Simulation summary

Within r2SCAN+U, ordered Ba₀.₅Sr₀.₅NiO₃ [P-6m2] is found to have a conduction-band effective mass of 2.00 mₑ.
Within r2SCAN+rVV10, NbS₂F₂ [P-1] is found to have a conduction-band effective mass of 2.80 mₑ.
Within r2SCAN+rVV10, NaK₂OCl [Amm2] is found to have a conduction-band effective mass of 0.44 mₑ.
Within SOGGA, NaKCsI₃ [C2/m] is found to have a conduction-band effective mass of 0.32 mₑ.
Within DFT-PBEsol, In₂CaSiO₆ [Cc] (at 4 gigapascals) is found to have a conduction-band effective mass of 0.34 mₑ.
BaSnN2 [I-42d] was studied in hybrid DFT (HSE06), where its conduction-band effective mass equals 0.30 mₑ.
Within r2SCAN+rVV10, PbSr₂BaCl₈ [Pmmm] is found to have a conduction-band effective mass of 1.30 mₑ.
Within r2SCAN+rVV10, Rb₃HSe [Pm-3m] is found to have a conduction-band effective mass of 0.36 mₑ.
WBi₂O₆ [C2/m] was studied in DFT-PBEsol (remark: doubtful), where its conduction-band effective mass equals 2.24 mₑ.
Within r2SCAN+rVV10, C₂₈H₃₂N₂O₄S₄ [P-1] is found to have a conduction-band effective mass of 16.00 mₑ.
Within DFT (LDA), Li₄S₃OH₄ [Pm] is found to have a conduction-band effective mass of 0.80 mₑ.
GdKPo₂ [R-3m] was studied in r2SCAN+rVV10, where its conduction-band effective mass equals 0.81 mₑ.
Within DFT (r2SCAN), AlEu₂H₇ [C2/c] is found to have a conduction-band effective mass of 1.20 mₑ.
ordered Cs₀.₅Rb₁.₅TlAgTe₂ [Pm] was studied in DFT (LDA), where its conduction-band effective mass equals 0.38 mₑ.
Within DFT (r2SCAN), Ag₂MgGeS₄ [I-42m] is found to have a conduction-band effective mass of 0.22 mₑ.
KCaNb2O6F [Imma] was studied in DFT (r2SCAN), where its conduction-band effective mass equals 0.86 mₑ.
Within DFT-PBEsol, ordered Sc₀.₂₅Ga₀.₂₅Al₀.₅N [P-42m] is found to have a conduction-band effective mass of 0.31 mₑ.
Within r2SCAN+rVV10, C₆H₆N₂O₅ [P-1] is found to have a conduction-band effective mass of 2.20 mₑ.
MoSrF₆ [P312] was studied in r2SCAN+U, where its conduction-band effective mass equals 14.00 mₑ.
Within r2SCAN+rVV10, SnBi₂Te₄ [R-3m] is found to have a conduction-band effective mass of 0.20 mₑ.
TlAgMgF6 [P42nm] was studied in DFT (r2SCAN), where its conduction-band effective mass equals 0.60 mₑ.
Tl₂SeCl₄Br₂ [I4/mmm] ((001) biaxial strain, ε = +3%) was studied in hybrid DFT (HSE06), where its conduction-band effective mass equals 0.52 mₑ.
Within r2SCAN+U, MnK₂Cl₂F₂ [I4/mmm] is found to have a conduction-band effective mass of 0.49 mₑ.
FeZnCu₄Ge₂S₈ [Amm2] was studied in DFT (r2SCAN), where its conduction-band effective mass equals 9.70 mₑ.